{"formula": "AsGeHf2", "sg": "P4/mmm", "xc": "r2SCAN", "permittivity at 633 nm (ε1)": 8.7, "permittivity at 633 nm (ε2)": 14}
{"formula": "CaAu4As", "sg": "F-43m", "xc": "r2SCAN", "permittivity at 633 nm (ε1)": 20, "permittivity at 633 nm (ε2)": 26}
{"formula": "B4IrY", "sg": "Pbam", "xc": "r2SCAN", "permittivity at 633 nm (ε1)": 8.1, "permittivity at 633 nm (ε2)": 9.5}
{"formula": "BaGe2Rh2", "sg": "I4/mmm", "xc": "r2SCAN", "permittivity at 633 nm (ε1)": 0.33, "permittivity at 633 nm (ε2)": 14}
{"formula": "B12KSr", "sg": "Fm-3m", "xc": "r2SCAN", "permittivity at 633 nm (ε1)": 2.5, "permittivity at 633 nm (ε2)": 0.43}
{"formula": "Au4PtZn5", "sg": "P4/mmm", "xc": "r2SCAN", "permittivity at 633 nm (ε1)": -15, "permittivity at 633 nm (ε2)": 6.5}
{"formula": "PPd8Sc2", "sg": "Immm", "xc": "r2SCAN", "permittivity at 633 nm (ε1)": 8.0, "permittivity at 633 nm (ε2)": 19}
{"formula": "Pt5Zr3", "sg": "P4/mmm", "xc": "r2SCAN", "permittivity at 633 nm (ε1)": 9.7, "permittivity at 633 nm (ε2)": 12}
{"formula": "Au2RhSc4Zn", "sg": "R-3m", "xc": "r2SCAN", "permittivity at 633 nm (ε1)": -2.9, "permittivity at 633 nm (ε2)": 9.2}
{"formula": "AuLa2Pd4Zn3", "sg": "P-4m2", "xc": "r2SCAN", "permittivity at 633 nm (ε1)": -7.0, "permittivity at 633 nm (ε2)": 12}
{"formula": "Au3CuSr4", "sg": "Pmm2", "xc": "r2SCAN", "permittivity at 633 nm (ε1)": -4.9, "permittivity at 633 nm (ε2)": 9.0}
{"formula": "AuBiSb", "sg": "C2", "xc": "r2SCAN+rVV10", "permittivity at 633 nm (ε1)": -1.2, "permittivity at 633 nm (ε2)": 27}
{"formula": "Mo3Ta", "sg": "P2_1/m", "xc": "r2SCAN", "permittivity at 633 nm (ε1)": -1.5, "permittivity at 633 nm (ε2)": 28}
{"formula": "NP-LaPtSn", "xc": "r2SCAN", "permittivity at 633 nm (ε1)": 4.0, "permittivity at 633 nm (ε2)": 12}
{"formula": "CuNiS2", "sg": "Pmn2_1", "xc": "r2SCAN", "permittivity at 633 nm (ε1)": -7.2, "permittivity at 633 nm (ε2)": 18}
{"formula": "BBi3Zr5", "sg": "P6_3/mcm", "xc": "r2SCAN", "permittivity at 633 nm (ε1)": 5.0, "permittivity at 633 nm (ε2)": 22}
{"formula": "B2C2Pr", "sg": "P4/mbm", "xc": "r2SCAN", "permittivity at 633 nm (ε1)": 1.1, "permittivity at 633 nm (ε2)": 5.7}
{"formula": "AsP4Sn5", "sg": "Immm", "xc": "r2SCAN", "permittivity at 633 nm (ε1)": 10, "permittivity at 633 nm (ε2)": 43}
{"formula": "Cu11Zn", "sg": "P2/m", "xc": "r2SCAN", "permittivity at 633 nm (ε1)": -11, "permittivity at 633 nm (ε2)": 6.7}
{"formula": "AsCs2PYb2", "sg": "P4mm", "xc": "r2SCAN+rVV10", "permittivity at 633 nm (ε1)": 5.5, "permittivity at 633 nm (ε2)": 1.0}
{"formula": "Fe2Hf3Pd", "sg": "P4/mmm", "xc": "r2SCAN", "permittivity at 633 nm (ε1)": 3.6, "permittivity at 633 nm (ε2)": 16}
{"formula": "CaPt8Sc3", "sg": "R3m", "xc": "r2SCAN", "permittivity at 633 nm (ε1)": -2.4, "permittivity at 633 nm (ε2)": 33}
{"formula": "CsOS2V2", "sg": "P4/mmm", "xc": "r2SCAN", "permittivity at 633 nm (ε1)": 8.1, "permittivity at 633 nm (ε2)": 0.73}
{"formula": "Ir2NiY2", "sg": "C2/c", "xc": "r2SCAN", "permittivity at 633 nm (ε1)": -1.3, "permittivity at 633 nm (ε2)": 19}
{"formula": "Ca3MgSe8Y3", "sg": "R-3m", "xc": "r2SCAN+rVV10", "permittivity at 633 nm (ε1)": 4.8, "permittivity at 633 nm (ε2)": 0.22}
{"formula": "MoMnIr2", "sg": "P4/mmm", "xc": "r2SCAN", "permittivity at 633 nm (ε1)": 8.9, "permittivity at 633 nm (ε2)": 47}
{"formula": "Sr2Cu2Ga", "sg": "Immm", "xc": "r2SCAN", "permittivity at 633 nm (ε1)": -7.8, "permittivity at 633 nm (ε2)": 12}
{"formula": "Ca3P4Pt2Zn2", "sg": "P-3m1", "xc": "r2SCAN", "permittivity at 633 nm (ε1)": 0.23, "permittivity at 633 nm (ε2)": 6.5}